Crystal	Space group	Functional	Result
orthorhombic Ag$_{3}$Zn$_{6}$Ga$_{2}$BO$_{12}$	I222, orthorhombic	MACE-MPA-0 (machine-learned potential)	unit-cell volume (48 atoms) 593.2 Å³
orthorhombic Cu$_{4}$InSn$_{2}$Sb	Pmm2, orthorhombic	HSE06	cell volume 149.1 Å³; number of atoms in the cell 8
rhombohedral Au$_{4}$Ag	R$\bar{3}$m, rhombohedral	PBE	cell volume V (hexagonal axes) 268.4 Å³; number of formula units Z 3; volume per atom 17.89 Å³
tetragonal ZrTa$_{4}$	I4/m, tetragonal	r2SCAN	conventional cell volume (Z = 2) 189.8 Å³; volume per atom 18.98 Å³